DFT results

Calculations on amorphous Hf–Al–Zr–Si–O (20.7 at.% Hf, 6.9 at.% Al, 4.8 at.% Zr, 2.1 at.% Si and 65.5 at.% O) with r2SCAN+rVV10 (remark: a learned potential made the glass) yield a minimum thermal conductivity at 300 K (Cahill-Pohl model) of 0.99 W/m-K, a Cahill-Pohl minimum thermal conductivity at high temperature of 1.1 W/m-K, a longitudinal elastic wave speed of 5.13 km s⁻¹ and a transverse elastic wave velocity of 2.72 km s⁻¹.

With r2SCAN with HSE06 band edges, we obtain for the point defect C(O) in triclinic Mg2B2O5 (Wyckoff position 2i (0.06, 0.86, 0.3)) (remark: further charges may be stable) a no-phonon line energy for electron trapping by the defect in charge state 0 of 4.04 eV, a relaxation energy for electron capture in charge state 0 of 1.53 eV, an average phonon energy for electron capture in charge state 0 of 90 meV, a classical barrier for nonradiative electron capture in the 0 charge state of 1.03 eV, an emission peak energy for radiative electron capture in charge state 0 of 2.51 eV and an emission linewidth at 300 K for electron capture by the 0 charge state of 0.90 eV.

Calculations on Ba2Pd(AsO4)2 (C2/m, no. 12) with r²SCAN yield a principal EFG component Vzz at the Ba site of -6.33 ×10²¹ V/m², a quadrupole asymmetry parameter for barium of 0.44, a Ba NQCC (absolute value) of 36.1 MHz, a highest ν_NQR(Ba) of 18.6 MHz, a principal EFG component Vzz at the As site of 5.36 ×10²¹ V/m² and a quadrupole asymmetry parameter for arsenic of 0.90.

With r²SCAN, we obtain for the (10-12) surface of Ni2ZrSb (P63/mmc) (ending in Ni over NiZr) a surface energy γ of 1.63 J/m2.

With r²SCAN, we obtain for La2Pd6Zn (P-3m1, no. 164) a Pd NQCC (absolute value) of 199 MHz, a highest ν_NQR(Pd) of 54.9 MHz, a principal EFG component Vzz at the Zn site of -5.32 ×10²¹ V/m², a quadrupole asymmetry parameter for zinc of 0.00, a Zn NQCC (absolute value) of 15.7 MHz and a highest ν_NQR(Zn) of 4.71 MHz.

With r²SCAN, we obtain for Y2GaSn (P21/m, no. 11) a Re(ε) at 633 nm of 6.8 and an ε2 at 633 nm of 13.

Calculations on In4Sn3O12 (P1) with r²SCAN (remark: signs depend on the cell's orientation) yield an electronic contribution to the electro-optic coefficient r33 of -0.07 pm/V, an electronic contribution to the electro-optic coefficient r11 of -0.06 pm/V, an electronic contribution to the electro-optic coefficient r53 of 0.03 pm/V, an electronic contribution to the electro-optic coefficient r13 of 0.00 pm/V, an electronic contribution to the electro-optic coefficient r31 of 0.03 pm/V and an electronic contribution to the electro-optic coefficient r51 of 0.00 pm/V.

Calculations on K on Ba's site in Ba4Ti3O10 (Fmm2) (site 8c at 0 0.2 0.0, in the growth that favours it most) with r2SCAN with HSE06 band edges yield a charge-state +1 formation energy (EF at the VB maximum) of 1.22 eV and a charge-state -1 formation energy (EF at the VB maximum) of 1.83 eV.

With r²SCAN, we obtain for TaNbGe4 (C2/m) a reflection dip wavelength λ_dip of 610 nm and a reflectance at the dip of 52 %.

Calculations on Zn3Sc2N4 (P3m1, no. 156) with r²SCAN yield a formation enthalpy of -0.98 eV atom⁻¹.

Calculations on C12H8N2O4Se (C2/c, no. 15) with r2SCAN+rVV10 shifted to the HSE06 gap yield a refractive index for 589 nm light polarised at an angle of 35° to the a-axis of 1.75, an index of refraction for b-polarized light (589 nm) of 2.29 and a RI at 589 nm (45° from the c axis) of 2.81.

With r²SCAN, we obtain for Sm5O4(SeO3)2Cl3 (C2/m, no. 12) (remark: 4f levels left out) an E_hull of 6 meV per atom and a density of 5.70 g/cm3.

Calculations on Sr3RhBi3 (C2/m) with r2SCAN+rVV10 yield a Drude plasma frequency of 2.21 eV, a √⟨v_F²⟩ of 3.42 ×10⁵ m/s, a ρ0 × λ of 37.4 ×10⁻¹⁶ Ω m², a lowest plasma frequency ωp of 1.09 eV, a maximum Drude plasma frequency of 3.24 eV and a ρλ product along the best axis of 19.4 ×10⁻¹⁶ Ω m².

With r²SCAN, we obtain for ZrCoRhGa (F-43m, no. 216) an interband imaginary permittivity ε″ at 3 eV of 17 and an interband imaginary permittivity ε″ at 5 eV of 13.

Calculations on YInBi2 (P4/mmm, no. 123) with r2SCAN+rVV10 yield an Y 4d projected DOS at the Fermi level (states/eV per Y atom) of 0.59, an In 5s projected DOS at the Fermi level (states/eV per In atom) of 0.18, an In 5p projected DOS at the Fermi level (states/eV per In atom) of 0.30, a Bi 6s projected DOS at the Fermi level (states/eV per Bi atom) of 0.030 and a Bi 6p projected DOS at the Fermi level (states/eV per Bi atom) of 0.51.

Calculations on the (100) surface of YAgSe2 (P-421m, no. 113) (16.6 Å thick) with GGA-PBEsol yield a surface electron affinity χ of 4.72 eV.

With r²SCAN, we obtain for NiPt15Si24 (P3m1, no. 156) a density of 9.67 g/cm3, a ΔE vs. competing phases of 21 meV per atom, an E_coh of 5.57 eV atom⁻¹ and a Fermi-level density of states of 0.24 per eV per atom.

Calculations on the (210) surface of Pb3SnTe4 (Pm-3m) (ending in half a plane of Pb2Te2 over PbSnTe2, from the bulk band edges) with HSE06 yield a surface electron affinity χ of 3.79 eV.

Calculations on Cs2ReI4Br2 (C2/m, no. 12) with r2SCAN+rVV10 shifted to the HSE06 gap yield a calculated E_onset − Eg of 0.18 eV, a lowest photon energy with direct absorption coefficient α_dir ≥ 10 μm⁻¹ of 2.49 eV, a direct-transition absorption coefficient α(589 nm) of 0.00 per μm and a theoretical maximum power conversion efficiency of a 0.5 μm thick solar cell from direct absorption of 13.6 %.

With r²SCAN, we obtain for Y2Zr2O5S2 (I4/mmm) a B/G of 2.59, a speed of sound (longitudinal) of 6.77 km s⁻¹, a transverse sound velocity of 3.42 km s⁻¹, a Debye-averaged speed of sound of 3.83 km s⁻¹, a Debye characteristic temperature of 447 K and a lower limit of lattice thermal conductivity of 1.2 W/m-K.

With r2SCAN+DMFT at 600 K, we obtain for FeN (P42/mmc) (double counting: following, kelvin: 600) a magnetic-ion PDOS normalized to the total DOS at the poorer DMFT gap edge (0 when the gap is absent or determined by a wide band) of 0.00 %.

With r2SCAN with spin–orbit coupling, we obtain for CuP2 (P21/c, no. 14) (remark: The undoped crystal's own electrons and holes change the coefficient by 10 μV/K or more up to 10¹⁸ per cm³ at 900 K, and the second set's often at heavier doping and lower temperature too. Those values hang on the gap, and on giving electrons and holes the same relaxation time. r2SCAN usually makes a gap too narrow. HSE06 gives these bands a gap of 1.52 eV) an intrinsic thermopower at 600 K of 162 μV K⁻¹ and an intrinsic thermopower at 900 K of 110 μV K⁻¹.

Calculations on FePd3Cu (Cmcm, no. 63) with PBEsol+DMFT yield a maximum PM-phase persistent d-shell moment of 2.977 μB and a largest instantaneous d-shell moment m_inst of 3.083 μB.

Calculations on PbInCrCl6 (P312, no. 149) with r2SCAN+U+rVV10 shifted to the HSE06 gap yield a calculated E_onset − Eg of 0.15 eV, a lowest photon energy with direct absorption coefficient α_dir ≥ 10 μm⁻¹ of 2.52 eV, a direct-transition absorption coefficient α(589 nm) of 0.00 per μm and a theoretical maximum power conversion efficiency of a 0.5 μm thick solar cell from direct absorption of 11.3 %.

With r²SCAN, we obtain for Hf2AuZn16 (R3m) a formation enthalpy of -0.16 eV atom⁻¹.

Calculations on D023-ZrGa3 (I4/mmm, no. 139) with r²SCAN yield a λep⟨(ħω)²⟩ of 91 meV² and an ω_log (r2SCAN, with any SOC correction) of 15.9 meV.

With r²SCAN, we obtain for CaSi6N8 (Imm2, no. 44) a frequency ω of the strongest infrared-active mode of 875 cm⁻¹, an integrated molar absorption coefficient of the strongest IR band of 4777 km/mol, a sum of IR intensities of 18405 km/mol and a frequency of the highest polar LO mode of 1164 cm⁻¹.

Calculations on Cu8Zn2Al (Immm) with r²SCAN yield a L* (CIELAB colour) of 89, a CIELAB red-green coordinate a* of 2, a b* coordinate in CIELAB colour space of 20 and a C* (CIELAB color) of 20.

With r²SCAN, we obtain for HfAuAl (F-43m) (at 600 K) a cubic anharmonicity of the forces at classical thermal amplitudes as a percentage of the harmonic term of 19, a four-phonon scattering as a percentage of all scattering of heat-carrying phonons of 16 and a percentage contribution of tunneling to thermal conductivity of 0.00.

Calculations on U4CoGa12 (Im-3m) with r²SCAN yield a DOS(EF) of 0.27 per eV per atom.

With r2SCAN+U+rVV10 shifted to the HSE06 gap, we obtain for TlSr2MnCl8 (P2/m, no. 10) a refractive index in the long-wavelength limit of 1.84, an optical dielectric constant of 3.37, a RI at 589 nm of 1.93, a double refraction at long wavelengths of 0.108, a Δn(589 nm) of 0.312 and a lowest photon energy with direct absorption coefficient α_dir ≥ 1 μm⁻¹ of 1.07 eV.

With r²SCAN, we obtain for the (21-30) surface of Au5Tl (P6/mmm, no. 191) an electron work function of 4.35 eV.